C24H20AlCl4P in I-4 | r2SCAN + spin-orbit coupling | r2SCAN gap with the coupling 4.15 eV
Ta2Nb2Rh in I4/mmm | DFT-r2SCAN | electrons per atom (filled shells, Ta 5d) 3.8 | band centre from the Fermi level (filled shells, Ta 5d) -2.52 eV | electrons per atom (filled shells, Nb 4d) 4.3 | band centre from the Fermi level (filled shells, Nb 4d) -1.93 eV | electrons per atom (filled shells, Rh 4d) 8.2 | band centre from the Fermi level (filled shells, Rh 4d) -3.52 eV
Cd5OS4 in I-4m2, No. 119 | DFT-r2SCAN | mean Bader charge (Cd) 0.99 e | mean Bader charge (O) -1.20 e | mean Bader charge (S) -0.94 e
Mn2TmGe2 in I4/mmm, No. 139, -1.5% biaxial strain in the (110) plane | PBEsol+DMFT | largest lasting moment of a d shell in the paramagnet 2.083 μB | largest instantaneous moment of a d shell 2.703 μB
OsAc2TlO8 in P-1, No. 2 | DFT-r2SCAN | energy above hull 47 meV/atom | cohesive energy 5.43 eV/atom | density 8.85 g/cm³ | formation energy with spin-orbit coupling -2.092 eV/atom
dibarium silicide (Ba2Si) in Fm-3m, No. 225, at 300 K | DFT-r2SCAN | median free path (heat carriers) 44 nm | median speed (heat carriers) 1.9 km/s | median lifetime (heat carriers) 22 ps
AgTiO5As in C2/c, No. 15 | r2SCAN + spin-orbit coupling (remark: The holes are so heavy that they may hop rather than move in bands, which the calculation assumes) | undoped conductivity over relaxation time (900 K) 0.00023 ×10¹⁸ per Ω m s
In2Ca2SrBa in P-3m1, No. 164 | DFT-r2SCAN | hydrostatic bulk modulus 16.2 GPa